{"compound": "AlGaCuPN4", "space_group": "#7", "method": "r2SCAN meta-GGA", "total spin moment per formula unit [μB]": 0.00}